Simulation summary

- HfPd6Sb (P4/mmm): r2SCAN meta-GGA avg. Im ε_inter for λ from 800 to 2500 nm 27
- Li4WO5 (P-1), point defect C_O, 2i position, fractional coordinates 0.37, 0.18, 0.96: r²SCAN with HSE06 band edges (remark: further charges may be stable) charge-state transition level (+4/+2) referenced to the VBM 2.62 eV, charge-state transition level (+4/+2) under the CBM 2.44 eV, charge-state transition level (+2/-2) referenced to the VBM 2.96 eV, charge-state transition level (+2/-2) under the CBM 2.10 eV
- cubic CsPbCl3(100)/hexagonal WSe2(0001) stack: r²SCAN+rVV10 with HSE06 band edges VBM of CsPbCl3 relative to WSe2 0.351 eV, CBM of CsPbCl3 relative to WSe2 0.487 eV
- Y5Ir4Cu (P4/mmm): r2SCAN meta-GGA reflectance at 450 nm 34 %, reflectance at 550 nm 51 %, reflectance at 633 nm 66 %, reflectance at 650 nm 67 %
- Sr2ZnN2 (I4/mmm), point defect Zn_N: HSE06 hybrid DFT charge-state transition level (+1/0) referenced to the VBM 1.25 eV, charge-state transition level (+1/0) under the CBM 0.42 eV, charge-state transition level (0/-1) referenced to the VBM 1.49 eV, charge-state transition level (0/-1) under the CBM 0.18 eV
- LaY2Ni (Pnma): r2SCAN meta-GGA heat of formation -0.19 eV/atom
- C10H6N2O4 (C2/c): HSE06 hybrid DFT computed smallest direct gap 3.43 eV, bandgap calculated with spin–orbit coupling (SOC) 3.42 eV
- Sr2GaSiP (P21/m), O on P's site, in the growth that favours it most: r²SCAN+rVV10 with HSE06 band edges (remark: further charges may be stable) midgap formation energy 0.87 eV